Simulation summary

Calculations on ThNCl in P4/nmm (at 600 K) with r2SCAN meta-GGA yield a frequency at 50% cumulative lattice thermal conductivity of 89 cm^-1 and a frequency at 90% cumulative lattice thermal conductivity of 456 cm^-1. With r²SCAN+rVV10, we obtain for Cu(111) on Si3N4(0001) (β-silicon nitride structure) (remark: this method failed its lab check) a reversible work per unit area to separate the interface into two free surfaces of 1.67 J/m^2, an interfacial work of adhesion (bounded above by 2γ of the metal) of 1.67 J/m^2 and a contact angle θ of 96 deg.